{"formula": "A15 V3Au", "xc": "WC", "compression modulus [GPa]": 211}
{"formula": "Ga1 Ni1 Sn1", "sg": "F-43m, cubic", "xc": "r²SCAN", "compression modulus [GPa]": 109}
{"formula": "RbNbO3", "sg": "P4mm", "xc": "r²SCAN", "compression modulus [GPa]": 62}
{"formula": "BiMnTiO5", "sg": "Pbam", "xc": "r2SCAN+U", "compression modulus [GPa]": 128}
{"formula": "Mg4 Ni1 Sr1", "sg": "Pmma, orthorhombic", "xc": "r²SCAN", "compression modulus [GPa]": 36}
{"formula": "Al2 Rh3 S1", "sg": "I4/mmm, tetragonal", "xc": "r²SCAN", "compression modulus [GPa]": 63}
{"formula": "Al4 Pt5 Rh2 Zr1", "sg": "I4/mmm, tetragonal", "xc": "r²SCAN", "compression modulus [GPa]": 220}
{"formula": "Ag2BeSiSe4", "sg": "I-4", "xc": "r²SCAN", "compression modulus [GPa]": 62}